At the r2SCAN+rVV10 with HSE06 band edges level, a Te-on-Sb antisite defect (Te_Sb) in HgGa4Sb4Te (space group #160) (3a position (0, 0, 0.05), optimal growth conditions for forming this defect) shows a formation energy with Fermi level in mid gap of 0.36 eV.
At the r2SCAN with HSE06 band edges level, a N-on-Ga antisite defect (N_Ga) in GaAl7N8 (space group #8) (growth conditions most conducive to defect formation) shows a formation energy with Fermi level in mid gap of 9.21 eV.
At the r2SCAN with HSE06 band edges level, O on N's site in Zn4P6N12S (space group I-43m) (in equilibrium with the phases into which the crystal would decompose) shows a formation energy with Fermi level in mid gap of 0.99 eV.
According to r2SCAN+rVV10 with HSE06 band edges, O at the S position (O_S) in NbS3 (space group #14) (Wyckoff position 4e (0.38, 0.16, 0.59), at the chemical potential limit most favorable to the defect) has a formation energy with Fermi level in mid gap of 1.36 eV.